Calculated properties

monoclinic arsenic triselenide (P2<sub>1</sub>/c, #14), arsenic-site vacancy, 4e site at (0.11, 0.18, 0.49), most favorable growth conditions for the defect / r2SCAN+rVV10 with HSE06 band edges (remark: further charges may be stable) / defect formation energy at the valence band maximum (q = +1): 0.26 eV / defect formation energy at the valence band maximum (q = 0): 1.08 eV / defect formation energy at the valence band maximum (q = -1): 1.88 eV / defect formation energy at the valence band maximum (q = -3): 5.00 eV
high-temperature clinoenstatite (MgSiO3) (C2/c), interstitial O / r2SCAN with HSE06 band edges / spectral width of the emission at T = 300 K (e⁻ capture, initial q = -1): 1.01 eV